DFT results

crystal, space group, method, remark, result
CsYZnTe3, "Cmcm, no. 63", DFT-r2SCAN, -, conventional cell volume 886.3 Å³; number of formula units Z 4; volume per atom 36.93 Å³
Zn2Sn2C3, "R3m, no. 160", SevenNet-l3i5 (machine-learned potential), -, "conventional cell volume (hexagonal axes, 21 atoms) 306.4 Å³; volume per atom 14.59 Å³"
In2Al2AsP3, "P-4m2, no. 115", TM, -, conventional cell volume (8 atoms) 186.3 Å³
CdSnHg2TeS3, "I4/mmm, no. 139", DFT-PBEsol, -, conventional cell volume 729.4 Å³; number of formula units Z 4
Mg3Li2Au, "P-3m1, no. 164", DFT-PBEsol, -, conventional cell volume (6 atoms) 106.7 Å³; volume per atom 17.78 Å³
dhcp Mg, P63/mmc, DFT-PBEsol, -, conventional cell volume (4 atoms) 90.27 Å³
stannite Cu2ZnSiTe4, "I-42m, no. 121", PET-MAD-S 1.6 (machine-learned potential), -, conventional cell volume (Z = 2) 426.4 Å³; volume per atom 26.65 Å³
germanium dioxide, "C2/m, no. 12", DFT-r2SCAN, -, conventional cell volume 529.4 Å³; number of atoms in the cell 48
CuTaO3, Cmcm, MACE-MPA-0 (machine-learned potential), doubtful: it relaxed to a cell whose proportions differ from the given one's by over 8%, conventional cell volume 336.4 Å³; number of atoms in the cell 20
Ag2ZnSiTe4, "I-4, no. 82", PET-OMat-S+D3(BJ) (machine-learned potential), -, conventional cell volume 467.7 Å³; number of atoms in the cell 16
TiTaO4, "P-4m2, no. 115", CHGNet 0.3.0 (machine-learned potential), -, conventional cell volume 64.43 Å³; number of formula units Z 1
half-Heusler ScPtSb, -, DFT-PBEsol, -, conventional cell volume 251.4 Å³; number of formula units Z 4